First-principles data

DFT-PBEsol run on Rb2NiF6 [Fm-3m] finished: conventional cell volume = 592.1 Å³, number of formula units Z = 4
MACE-MPA-0 (machine-learned potential) run on Al₂Rh₃Fe [No. 123] finished: unit cell volume = 81.49 Å³, number of formula units Z = 1
DFT-PBEsol run on Fe₃Ni₂Rh [No. 156] finished: volume of the unit cell = 69.51 Å³, number of atoms in the cell = 6
r2SCAN+D4 run on Bi₃Ag [No. 44] finished: volume of the unit cell (Z = 2) = 231.8 Å³, volume per atom = 28.97 Å³
MACE-MPA-0 (machine-learned potential) run on Si₃Ge₃P₈ [No. 6] finished: unit cell volume = 302.2 Å³, number of formula units Z = 1
DFT (r2SCAN) run on Pb₃Th₅ [No. 193] finished: volume of the unit cell = 515.0 Å³, number of atoms in the cell = 16, volume per atom = 32.19 Å³
MS2 run on lanthanum orthoniobate [No. 115] finished: cell volume V = 75.85 Å³, number of atoms in the cell = 6, volume per atom = 12.64 Å³
vdW-DF2 run on Al₄In₂AsPSb₄ [No. 8] finished: cell volume (24 atoms) = 756.6 Å³, volume per atom = 31.53 Å³
hybrid DFT (HSE06) run on Fe₄W [No. 69] finished: conventional cell volume (20 atoms) = 261.1 Å³
MACE-MPA-0 (machine-learned potential) run on HfCrCN [No. 74] finished: unit-cell volume = 164.6 Å³, number of atoms in the cell = 16
mBEEF run on PbAu₇ [No. 225] finished: unit cell volume = 582.0 Å³, number of atoms in the cell = 32
DFT-PBEsol run on GaCo₂Nb₂Sb [No. 122] finished: unit-cell volume (Z = 4) = 386.0 Å³
DFT (r2SCAN) run on AlFe₃Te₂ [No. 194] finished: conventional cell volume = 248.0 Å³, number of atoms in the cell = 12
DFT-PBE run on thortveitite-type dicalcium diarsenate finished: volume of the conventional unit cell (22 atoms) = 331.5 Å³, volume per atom = 15.07 Å³
DFT (LDA) run on Li3Au [Fm-3m] finished: unit cell volume (16 atoms) = 227.1 Å³
PET-OMat-S (machine-learned potential) run on Bi₂Fe₂Sr₂N [No. 12] (remark: not the ground state) finished: unit cell volume = 325.3 Å³, number of formula units Z = 2, volume per atom = 23.23 Å³
hybrid DFT (HSE06) run on SrAg2GeS4 [Pmn21] finished: volume of the conventional unit cell = 394.8 Å³, number of formula units Z = 2
r2SCAN+rVV10 run on LiGe₂P₂ [No. 166] finished: volume of the conventional unit cell (hexagonal axes, 15 atoms) = 273.6 Å³
DFT (r2SCAN) run on PdNi₃La₄O₁₀ [No. 2] finished: volume of the conventional unit cell = 233.9 Å³, number of formula units Z = 1, volume per atom = 13.00 Å³
SevenNet-0 (machine-learned potential) run on CrIn [Fd-3m] finished: unit cell volume = 293.5 Å³, number of atoms in the cell = 16, volume per atom = 18.35 Å³
DFT (r2SCAN) run on cesium hexabromoselenate(IV) [No. 225] finished: conventional cell volume (36 atoms) = 1286 Å³
DFT-PBEsol run on Au3Ag2Zn [Cmmm] finished: unit cell volume = 391.5 Å³, number of formula units Z = 4
hybrid DFT (HSE06) run on Zn₃Pd₂ [No. 166] finished: cell volume (hexagonal axes, 15 atoms) = 216.2 Å³, volume per atom = 14.41 Å³
DFT (LDA) run on Cd₂MgSTe₂ [No. 119] finished: conventional cell volume = 350.6 Å³, number of formula units Z = 2
DFT (r2SCAN) run on Ir3RhP4S4 [R3] finished: unit cell volume (hexagonal axes, Z = 3) = 546.1 Å³, volume per atom = 15.17 Å³
DFT-PBEsol run on Hg₂SSe [No. 115] finished: cell volume V = 109.2 Å³, number of formula units Z = 1, volume per atom = 27.30 Å³
HSEsol run on TaRbSe₃ [No. 36] finished: cell volume V (Z = 4) = 568.6 Å³, volume per atom = 28.43 Å³
PET-OMat-S (machine-learned potential) run on Mo₄TiTa [No. 164] finished: cell volume = 96.96 Å³, number of atoms in the cell = 6
DFT-PBE run on YAl3N4 [Pm-3m] finished: conventional cell volume (Z = 1) = 84.98 Å³
DFT (r2SCAN) run on Al₃Zn₂Cu₃ [No. 166] finished: unit cell volume (hexagonal axes, 24 atoms) = 357.6 Å³, volume per atom = 14.90 Å³
DFT-PBEsol run on antimony dioxide [No. 136] finished: unit-cell volume = 80.97 Å³, number of atoms in the cell = 6
DFT (r2SCAN) run on Ni₂CuO₄ [No. 227] finished: volume of the unit cell = 533.7 Å³, number of atoms in the cell = 56